DFT results

formula  symmetry  system  method  remark  result
Bi3 Na3 Pa1 Se8  R-3m  -  HSE06  -  calculated least direct gap 1.52 eV
Hg2 O1 Rb4  C2/m  -  r2SCAN  -  wavelength (dip in reflectance) 410 nm; reflectance (dip in reflectance) 7 %
Cd1 S1 Sn1 Te1  P4/mmm  at 2 GPa  HSEsol  -  calculated band gap 0.00 eV
As4 Au2 Ba3  C2/m  -  r2SCAN+rVV10  -  mean Bader charge (Ba) 1.35 e; mean Bader charge (Au) -0.61 e; mean Bader charge (As) -0.71 e
Ag1 Zn3  Imm2  -  r2SCAN  -  mean Bader basin volume (Ag) 17.3 Å³; mean Bader basin volume (Zn) 14.0 Å³
B20 RuGe  -  free holes  r2SCAN+SOC  The undoped crystal's own electrons and holes change the coefficient by 10 μV/K or more up to 10²⁰ per cm³ at 300 K, up to 10²¹ at 600 K and up to 10²¹ at 900 K, and the second set's often at heavier doping and lower temperature too. Those values, of which some even have their sign reversed, hang on the gap, and on giving electrons and holes the same relaxation time. HSE06 gives these bands a gap of 0.52 eV  Seebeck coefficient at 900 K (doping 1e+18 per cm³) -12 μV/K; Seebeck coefficient at 900 K (doping 1e+19 per cm³) -11 μV/K; Seebeck coefficient at 900 K (doping 1e+20 per cm³) -2 μV/K; Seebeck coefficient at 900 K (doping 1e+21 per cm³) 74 μV/K
As4 Cd1 Ge2 Zn1  I-4  -  r2SCAN  -  rms displacement along one axis at 298 K (Cd) 0.118 Å; rms displacement along one axis at 298 K (Zn) 0.114 Å; rms displacement along one axis at 298 K (Ge) 0.092 Å; rms displacement along one axis at 298 K (As) 0.095 Å
Ge1 Ni1 Ta4  P4/mcc  -  r2SCAN  -  states at the Fermi level 0.65 per eV per atom